DFT results

When BaSr2S3 (Immm) is calculated with r2SCAN+rVV10 shifted to the HSE06 gap, the n(0) is 2.08, the ε∞ is 4.34, the refractive index at 589 nm is 2.17, the birefringence Δn at long wavelengths is 0.003, the birefringence Δn at 589 nm is 0.003 and the Abbe number Vd is 17.